| Formula | Symmetry | System | Functional | Remark | Result |
|---|---|---|---|---|---|
| ScY₃Mg₂ | P4/mmm | +3% uniaxial strain along [100] | PBEsol | - | lowest optical phonon at the zone centre (negative if imaginary) 75.15 cm⁻¹ |
| ScAl2 | P6/mmm | - | PBEsol | - | density of states within about 0.2 eV of the Fermi level 0.373 states/eV per atom; mean Fermi velocity 5.669 10⁵ m/s; Drude plasma energy (mean over directions) 4.519 eV; Drude plasma energy (in the basal plane) 3.632 eV; Drude plasma energy (along c) 5.905 eV; resistivity times mean free path, ρλ (mean over directions) 15.98 10⁻¹⁶ Ω m² |
| 3R-molybdenum disulfide | - | conduction electrons | PBEsol on HSE06 bands + SOC | The mobility isn't shown to be converged with the carriers' mesh of wavevectors; Its two meshes differ by a factor of 1.5 or more, so the mobility and what follows from it may be far off; The power factor isn't converged with the carriers' mesh of wavevectors | conductivity mass at 300 K (a) 0.43 m_e; conductivity mass at 300 K (c) 13 m_e |
| Mn₅Si | C2/m | - | r²SCAN | - | bulk modulus 114 GPa |
| lanthanum nickel borocarbide | I4/mmm | on the lattice of LaIr2B2C | HSE06 | - | calculated band gap 0.0 eV |
| titanium orthosilicate | Cmmm | - | r²SCAN | - | hole mass (harmonic mean over directions) 1.738 m_e; shear modulus (Hill average) 160.9 GPa; Young's modulus (Hill average) 402.6 GPa; Poisson's ratio (Hill average) 0.251; longitudinal speed of sound in a polycrystal 10.67 km/s |
| TiZrMnSe₄ | Cm | - | HSE06 | - | calculated gap of one spin 1.04 eV |
| ZrSrSi₂O₇ | P2₁/c | at 300 K | r²SCAN | - | lattice thermal conductivity (a) 3.5 W/(m K); lattice thermal conductivity (b) 2.9 W/(m K); lattice thermal conductivity (c) 3.5 W/(m K) |
| Hg₂K₃Cl₇ | I4/mmm | - | r²SCAN + SOC | - | valence spin splitting 0.00 meV; valence spin splitting coefficient α 0.00 eV Å; conduction spin splitting 0.00 meV; conduction spin splitting coefficient α 0.00 eV Å |
| MgAl10O16 | R3m | holes | r²SCAN + SOC | The holes are so heavy that they may hop rather than move in bands, which the calculation assumes | Seebeck coefficient at 900 K (doping 1e+18 per cm³) 813 μV/K; Seebeck coefficient at 900 K (doping 1e+19 per cm³) 614 μV/K; Seebeck coefficient at 900 K (doping 1e+20 per cm³) 416 μV/K; Seebeck coefficient at 900 K (doping 1e+21 per cm³) 216 μV/K |
| Al₃NiY | Pnma | - | PBEsol | - | volume 17 Å³/atom |
| AgLa₂ | I4/mcm | - | r²SCAN | - | resistivity times mean free path along worst axis 19.0 ×10⁻¹⁶ Ω m² |
| TaTlRb₂O₄ | I4̄ | - | r²SCAN | - | field gradient Vzz (O) -1.04 ×10²¹ V/m²; field gradient's asymmetry (O) 0.40; quadrupole coupling size (O) 0.647 MHz; highest NQR line (O) 0.188 MHz |
| ZnRu₃Ta₂ | P4/mmm | - | r²SCAN | - | mean Bader charge (Ta) 1.36 e; mean Bader charge (Ru) -0.99 e; mean Bader charge (Zn) 0.25 e |
| Ga₂Ag₂GeO₆ | C2/m | at 12 GPa | LDA | - | volume 11 Å³/atom |
| PaCs₃F₈ | I4/mmm | - | HSE06 | - | calculated least direct gap 6.77 eV; calculated band gap with spin-orbit coupling 6.55 eV; calculated least direct gap with spin-orbit coupling 6.57 eV |